Calculated properties

crystal & case & method & ionisation energy [eV] \\
\hline
InSe & sheet & HSE06@PBE & 6.4 \\